formula & space group & system & method & result \\
\hline
InF2 & C2/c & - & DFT (r2SCAN) & conduction-band effective mass 4° off the bc-plane normal 0.44 m0; electron effective mass along a direction 4° from [001] 0.59 m0; m_e*[010] 0.62 m0 \\
Pd9Pb & P4/mmm & double counting: fixed, bands: pbesol, kelvin: 600 & PBEsol+DMFT at 600 K with a fixed double counting & magnetic-ion character at the poorer band edge in DMFT, set to 0 if gapless or if a wide band determines the gap 0.00 % \\
YPd2Sn & - & (110)-oriented slab, thickness of about 7 Å, with substitution of the outermost Pd by Ni & DFT (r2SCAN) & E_vac − E_F 3.50 eV \\
Ag2CrF8 & P-1 & - & DFT (r2SCAN) & single-crystal elastic constant C45 -0.1 GPa; single-crystal elastic constant C46 -1.1 GPa; single-crystal elastic constant C56 0.0 GPa \\